formula	symmetry	system	method	remark	result
Pr2Fe2O3Se2	I4/mmm	+1.5% biaxial strain in the (001) plane	v2-sregTM	-	calculated band gap 0.00 eV
C<sub>18</sub>H<sub>10</sub>F<sub>12</sub>I<sub>2</sub>N<sub>2</sub>	P-1, no. 2	-	r²SCAN+rVV10	-	elastic constant (C24) 10.6 GPa; elastic constant (C25) -4.7 GPa; elastic constant (C26) -7.9 GPa; elastic constant (C34) 2.8 GPa; elastic constant (C35) -4.6 GPa; elastic constant (C36) -6.7 GPa
Fe<sub>8</sub>Co<sub>2</sub>Si	C2/m, no. 12	-	r2SCAN	-	states at the Fermi level 0.46 per eV per atom
HoGaO<sub>3</sub>	Pnma, no. 62	-	r2SCAN	4f levels left out	energy above hull 27 meV/atom; density 8.66 g/cm³
(001)-oriented LaY<sub>7</sub>O<sub>12</sub> surface	C2/c, no. 15	terminated by Y<sub>4</sub>O<sub>6</sub> over O, from the bulk band edges	HSE06	-	surface ionization energy 5.80 eV
(10-10)-oriented Ca<sub>5</sub>Sb<sub>3</sub> surface	P6<sub>3</sub>/mcm, no. 193	terminated by Ca over Ca and Sb	r²SCAN+rVV10	-	work function 2.60 eV
2H-MoS<sub>2</sub>	P6<sub>3</sub>/mmc, no. 194	absolute temperature 600 K	r²SCAN+rVV10	-	median speed (heat carriers along the best direction) 3.3 km/s; median lifetime (heat carriers along the best direction) 14 ps
BaSrGaGeN	P2<sub>1</sub>/m, no. 11	-	HSE06 + spin-orbit coupling	-	undoped Seebeck coefficient (best conducting, 300 K) 507 μV/K; undoped Seebeck coefficient (best conducting, 600 K) 308 μV/K; undoped Seebeck coefficient (best conducting, 900 K) 234 μV/K; undoped Seebeck coefficient (second, 300 K) -471 μV/K; undoped Seebeck coefficient (second, 600 K) -312 μV/K; undoped Seebeck coefficient (second, 900 K) -262 μV/K
Ca<sub>3</sub>C<sub>3</sub>Cl<sub>2</sub>	Cmcm, no. 63	-	r2SCAN	-	shear modulus 27.0 GPa; Young's modulus 70.7 GPa; Poisson ratio 0.31; density 2.55 g/cm³; hydrostatic bulk modulus 61.5 GPa; universal anisotropy index 1.9
Sb6Te13	R-3m	-	rev-vdW-DF2	-	volume 32.1 Å³/atom
ordered Cd<sub>0.5</sub>Zn<sub>0.5</sub>Se<sub>0.5</sub>S<sub>0.5</sub>	P3m1, no. 156	-	r2SCAN	-	electrons per atom (filled shells, S 3p) 5.2; band centre from the valence band top (filled shells, S 3p) -2.96 eV
Ca<sub>3</sub>Fe<sub>4</sub>Ru<sub>2</sub>Si<sub>6</sub>	C2/m, no. 12	-	r2SCAN	-	formation energy -0.47 eV/atom